{"compound": "Ag2Ga10Sn", "space_group": "Fmmm", "method": "r²SCAN", "interband ε2 (0.5 eV)": 226, "interband ε2 (0.75 eV)": 147, "interband ε2 (1 eV)": 112, "interband ε2 (1.25 eV)": 74, "interband ε2 (1.5 eV)": 45, "interband ε2 (2 eV)": 24}
{"compound": "Ti4PdC2", "space_group": "Cmcm", "method": "r²SCAN", "interband ε2 (3 eV)": 15, "interband ε2 (5 eV)": 9.9}
{"compound": "B27 FeB", "method": "r²SCAN", "interband ε2 (3 eV)": 12, "interband ε2 (5 eV)": 9.2}
{"compound": "Nb3InC", "space_group": "Cmcm", "method": "r²SCAN", "interband ε2 (0.5 eV)": 50, "interband ε2 (0.75 eV)": 44, "interband ε2 (1 eV)": 36, "interband ε2 (1.25 eV)": 29, "interband ε2 (1.5 eV)": 25, "interband ε2 (2 eV)": 20}